Simulation summary

At the r2SCAN+rVV10 level, Cs₂YbCuCl₆ (Fm3̄m) shows a unit-cell volume (Z = 4) of 1079 Å³ and a volume per atom of 26.97 Å³.
At the SCAN level, SrHg (Pm3̄m) shows a unit cell volume of 60.92 Å³ and a number of formula units Z of 1.
At the r2SCAN level, CaZn(CN)₄ (P4/nbm) shows a conventional cell volume of 314.6 Å³ and a number of formula units Z of 2.
At the vdW-DF-cx level, Ag5CuSn2 (Pmm2) shows a unit-cell volume of 142.2 Å³ and a number of formula units Z of 1.
At the PBEsol level, HfNi4Ga3 (P4/mmm) shows a unit cell volume of 102.0 Å³, a number of formula units Z of 1 and a volume per atom of 12.75 Å³.
According to PET-OMat-S (machine-learned potential), Pd₆BBi₂ (Fm3̄m) has a unit cell volume (36 atoms) of 611.8 Å³.
According to r2SCAN, Cu₅ScO₄ (Pc) has a cell volume (80 atoms) of 924.0 Å³.
At the r2SCAN level, ScNiCu (Cmcm) shows a unit cell volume of 174.1 Å³ and a number of formula units Z of 4.
According to PBE, Mn₃Co₃AsP₂ (P6̄2m) has a cell volume of 106.9 Å³ and a number of formula units Z of 1.
According to PET-MAD-S 1.6 (machine-learned potential), In₅Sb₃Se₃ (Pmm2) has a unit cell volume of 375.5 Å³ and a number of atoms in the cell of 11.
According to r2SCAN+D3(BJ), BeBr₂ (Ibam) has a cell volume of 317.8 Å³ and a number of atoms in the cell of 12.
At the PET-MAD-S 1.6 (machine-learned potential) level, Ta₂W₃CN₄ (Cm) shows a cell volume V of 209.5 Å³ and a number of atoms in the cell of 20.
At the r2SCAN+rVV10 level, CsRbPdH₂ (R3m) shows a cell volume V (hexagonal axes, Z = 3) of 447.0 Å³.
According to PET-OMat-S (machine-learned potential), CaZn2Ag2 (I4/mmm) has a unit cell volume (10 atoms) of 208.7 Å³.
According to MACE-MPA-0 (machine-learned potential), RuCo₂Si₆ (P3̄m1) has a conventional cell volume (Z = 1) of 123.2 Å³ and a volume per atom of 13.69 Å³.
According to r2SCAN+rVV10, NiReCl₆ (Fdd2) has a unit cell volume (Z = 8) of 1444 Å³.
At the CHGNet 0.3.0 (machine-learned potential) level, Cu₂CrGeSe₄ (I4̄2m) shows a cell volume (Z = 2) of 364.3 Å³ and a volume per atom of 22.77 Å³.
According to HSE06, Sm₂Sn₂O₇ (Fd3̄m) has a volume of the conventional unit cell (88 atoms) of 1161 Å³.
According to PBEsol, zinc-blende InSb (F-43m) has a unit cell volume of 277.4 Å³ and a number of atoms in the cell of 8.
According to PBEsol, RbCO (Fmmm) has a volume of the unit cell of 435.2 Å³ and a number of atoms in the cell of 24.
According to PET-OMat-S (machine-learned potential), B2 MgY (Pm3̄m) has a conventional cell volume (2 atoms) of 54.76 Å³.
According to r2SCAN, Mo₃Al₂Ge₄ (C222) has a unit cell volume (18 atoms) of 270.0 Å³ and a volume per atom of 15.00 Å³.
According to HSE06, MgSnSb₂O₈ (C2/m) has a cell volume of 328.6 Å³ and a number of atoms in the cell of 24.
According to r2SCAN, AlTiN₂ (P4/mmm) has a volume of the unit cell of 36.04 Å³ and a number of formula units Z of 1.
At the PET-OMat-S (machine-learned potential) level, Pd4In3Sn3 (P2/c) shows a unit cell volume of 425.0 Å³, a number of formula units Z of 2 and a volume per atom of 21.25 Å³.
At the LDA level, ScZnTlC2 (P-4m2) shows a cell volume (Z = 1) of 79.00 Å³.
At the PET-MAD-S 1.6 (machine-learned potential) level, Al2CTe (R3m) shows a conventional cell volume (hexagonal axes, Z = 3) of 230.7 Å³.
According to PBEsol, Co (Fm3̄m) has a cell volume V (4 atoms) of 41.44 Å³.
At the PBEsol level, FeLa2TiO6 (P21/c) shows a unit cell volume (Z = 2) of 241.3 Å³ and a volume per atom of 12.06 Å³.
According to r2SCAN, Tb₃Pt₂Ga₉ (Immm) has a unit cell volume (Z = 2) of 511.8 Å³.
According to LDA, 3R-TaS₂ (R3m) has a volume of the conventional unit cell (hexagonal axes, Z = 3) of 163.2 Å³.
At the vdW-DF3-opt1 level, HgS (P63/mmc) shows a unit cell volume of 85.19 Å³ and a number of formula units Z of 2.